First-principles data

compound & symmetry & system & functional & result \\
\hline
Ti$_{2}$TaSn(110) slab & P4/mmm & 4.8 Å film & PBEsol+DMFT & Sommerfeld coefficient γ 18.440 mJ/(mol K²) \\
YNiAs & Cmcm & - & PBEsol+DMFT & Sommerfeld coefficient γ 2.919 mJ/(mol K²) \\
Mn2Co2Pd2GaAl & P-4m2 & - & r²SCAN & hull distance 18 meV per atom; cohesive energy of the solid 4.29 eV/atom; electronic density of states at the Fermi level N(E$_{F}$) 0.26 per eV per atom; γ$_{bare}$ 4.88 mJ/(mol K²); crystallographic density D$_{x}$ 8.43 g/cm3 \\
RbAm$_{2}$Cl$_{6}$ & P$\bar{3}$1m & - & r2SCAN+rVV10 & hull distance 57 meV per atom; cohesive energy of the solid 4.00 eV/atom; electronic density of states at the Fermi level N(E$_{F}$) 0.53 per eV per atom; γ$_{bare}$ 11.34 mJ/(mol K²); crystallographic density D$_{x}$ 4.24 g/cm3; formation enthalpy with spin-orbit coupling -2.444 eV/atom \\
RuCo2NiGe2 & P3m1 & on the lattice of RuCo2NiSi2 & PBEsol+DMFT & Sommerfeld coefficient γ 24.672 mJ/(mol K²) \\
Mg$_{3}$TiPt$_{4}$ & Pmma & - & r²SCAN & hull distance 5 meV per atom; cohesive energy of the solid 5.00 eV/atom; electronic density of states at the Fermi level N(E$_{F}$) 0.36 per eV per atom; γ$_{bare}$ 6.72 mJ/(mol K²); crystallographic density D$_{x}$ 12.06 g/cm3; formation enthalpy with spin-orbit coupling -0.906 eV/atom \\
La$_{2}$Cu$_{2}$S$_{5}$ & P4$_{2}$/m & - & PBEsol+DMFT & Sommerfeld coefficient γ 8.811 mJ/(mol K²) \\
Ru$_{2}$Ni & I4/mmm & - & PBEsol+DMFT & Sommerfeld coefficient γ 13.896 mJ/(mol K²) \\